Calculated properties

At the r2SCAN level, Ag4 F12 K3 (Im3̄, #204) shows a field gradient Vzz (F) of 18.0 ×10²¹ V/m² and a field gradient's asymmetry (F) of 0.05. According to r2SCAN, B2 Fe1 Mn2 (Cmmm, #65) has a field gradient Vzz (Mn) of 1.07 ×10²¹ V/m², a field gradient's asymmetry (Mn) of 0.37, a quadrupole coupling size (Mn) of 8.52 MHz, a highest NQR line (Mn) of 2.49 MHz, a field gradient Vzz (Fe) of -2.20 ×10²¹ V/m² and a field gradient's asymmetry (Fe) of 0.30.